Computed values

Formula; Symmetry; Theory; Remark; Result
NiB; Pnma; r2SCAN meta-GGA; -; "volume of the unit cell 63.36 Å³; number of atoms in the cell 8; volume per atom 7.920 Å³"
Mg5Ni; P4/mmm; HSE06 hybrid DFT; -; "volume of the unit cell 117.6 Å³; number of atoms in the cell 6; volume per atom 19.60 Å³"
Pd5Se; C2/m, No. 12; r2SCAN+D3(BJ); -; "volume of the unit cell 181.0 Å³; number of atoms in the cell 12"
Cd4S3; R-3m, No. 166; PET-OMat-S (machine-learned potential); -; "volume of the unit cell (hexagonal axes) 462.4 Å³; number of formula units Z 3; volume per atom 22.02 Å³"
CaSb; P63/mmc; DFT (PBEsol); doubtful: the k-mesh, or the interpolation on it, may be too coarse; "volume of the unit cell 126.4 Å³; number of atoms in the cell 4; volume per atom 31.60 Å³"
NbMoS2Se2; Cm; r2SCAN+D3(BJ)-ATM; -; volume of the unit cell (12 atoms) 238.9 Å³
MgSnZn2O4; Pmm2; r2SCAN+rVV10; -; "volume of the unit cell 109.1 Å³; number of formula units Z 1; volume per atom 13.63 Å³"
Ga2Cu3Au3; Pmmm, No. 47; DFT-LDA; -; volume of the unit cell (8 atoms) 113.4 Å³
Ba4N12Te; R-3; r2SCAN meta-GGA; -; "volume of the unit cell (hexagonal axes, Z = 3) 1017 Å³; volume per atom 19.95 Å³"
NaIBr; C2/m, No. 12; r2SCAN+rVV10; -; volume of the unit cell (Z = 4) 395.0 Å³
Na2KSbBr6; P4/m, No. 83; PBE+D3(BJ); -; "volume of the unit cell (Z = 1) 360.2 Å³; volume per atom 36.02 Å³"
Ru3MoZr2Si3; Amm2, No. 38; rev-vdW-DF2; -; "volume of the unit cell 275.0 Å³; number of atoms in the cell 18; volume per atom 15.28 Å³"